First-principles data

1. rhombohedral Ti2CN (space group R-3m): DFT-LDA unit-cell volume (hexagonal axes, 12 atoms) 112.8 Å³, volume per atom 9.400 Å³
2. HoAsSe (space group Pnma): r2SCAN+rVV10 conventional cell volume 259.9 Å³, number of formula units Z 4
3. tetragonal CaOs2Si2 (space group I4/mmm): GGA-PBE cell volume (10 atoms) 172.0 Å³
4. cubic Li4Hf3TiRh4Pb4 (space group P-43m): HSE unit cell volume 265.6 Å³, number of formula units Z 1, volume per atom 16.60 Å³
5. ScInO3 (space group R3c): GGA-PBEsol volume of the conventional unit cell (hexagonal axes) 364.0 Å³, number of formula units Z 6
6. monoclinic Ba4Hg2As3P (space group Cm): HSE unit-cell volume 642.1 Å³, number of formula units Z 2, volume per atom 32.11 Å³
7. monoclinic WTeO5 (space group P2_1): r²SCAN unit-cell volume (14 atoms) 215.2 Å³, volume per atom 15.37 Å³
8. trigonal TaMo3CN3 (space group P3m1): HSE unit cell volume 97.09 Å³, number of formula units Z 1, volume per atom 12.14 Å³
9. Li2CoTiO4 (space group C2/m): GGA-PBE unit cell volume 146.8 Å³, number of formula units Z 2
10. cubic Pd2In3Ga (space group Pn-3m): PET-MAD-S 1.6 (machine-learned potential) unit cell volume 251.0 Å³, number of formula units Z 2
11. cubic RbCdF3 (space group Pm-3m): GGA-PBEsol volume of the unit cell (5 atoms) 85.81 Å³
12. pyrite-type NiP2: r²SCAN volume of the unit cell (12 atoms) 160.6 Å³